Computed values

Within optB86b-vdW, Pt2B in P63/mmc is found to have a total spin moment of 0.00 μB per formula unit.
Lu3TaO4N2 in P21/c was studied in HSE06, where its total spin moment equals 0.00 μB/formula unit.
Within r2SCAN, LaPtGeSi2 in P4/nmm is found to have a total spin moment per formula unit of 0.00 μB.
Within r2SCAN, Ba4Zn3Ga5 in P-6m2 (remark: the magnetic order is undecided) is found to have a magnetic moment of 0.47 μB/formula unit.
SrAuAl4Ge2 in P4/mmm was studied in r2SCAN, where its magnetic moment equals 0.00 μB per formula unit.
W2KrTe4 in P-3m1 was studied in r2SCAN, where its net moment per formula unit equals 0.00 μB.
Within r2SCAN, La2C2I in C2/c is found to have a magnetic moment per formula unit of 0.00 μB.
Within r2SCAN, LAO in I-4 is found to have a total magnetic moment per formula unit of 0.00 μ_B.
Within PBE+U, K2MnNiF6 in R3m (remark: another spin order may be lower) is found to have a magnetic moment of 2.0 μB/formula unit.
V3Mn4Al in Im-3m was studied in r2SCAN, where its total moment μ_tot equals 4.01 μB per formula unit.
Mn2SbPb in P-6m2 was studied in MS2 (remark: other calculations of this phase find no net moment), where its net moment per formula unit equals 6.84 μB.
Ni2MnSi in I-4m2 was studied in r2SCAN, where its total magnetic moment equals 0.00 μB per formula unit.